Simulation summary

dicalcium stannate in Pbam, V_O, site 4g at 0.23 0.05 0 by r2SCAN with HSE06 band edges (remark: further charges may be stable) → FWHM at 300 K of the luminescence from hole capture by a centre of charge +1 0.65 eV
Y2TaRuSi2 in P-4m2 by DFT (r2SCAN) → formation energy -0.72 eV atom⁻¹